sodium lithium neptunium selenide (Na3LiNp2Se6) (C2/m, No. 12) by r²SCAN+rVV10 shifted to the HSE06 gap => calculated E_onset − E_g 0.08 eV, lowest photon energy with direct absorption coefficient α_dir ≥ 10 μm⁻¹ 2.86 eV, direct optical absorption coefficient α at λ = 589 nm 0.00 per μm, ideal solar cell efficiency for a 0.5 μm thick absorber with direct absorption only 16.3 %
Sr-Ag-Ga compound Sr3AgGa2 (Cmmm, No. 65) by r²SCAN => plasma frequency 4.47 eV, √⟨v_F²⟩ 6.04 ×10⁵ m/s, bulk resistivity × electron mean free path 16.1 ×10⁻¹⁶ Ω m², minimum plasma frequency 4.18 eV, ω_p,max 4.87 eV, ρ_0λ along the best axis 14.2 ×10⁻¹⁶ Ω m²